Computed values

crystal	symmetry	theory	result
CoTaO4	I4_1md	r²SCAN+U	energy relative to competing phases 72 meV/atom
CsNbMoO6	Ima2	r2SCAN	energy relative to competing phases -26 meV/atom; cohesive energy 5.82 eV atom⁻¹
TlS	C2	r²SCAN+rVV10	energy relative to competing phases 43 meV/atom
CsHBr2	C2/m	r2SCAN	energy relative to competing phases 30 meV/atom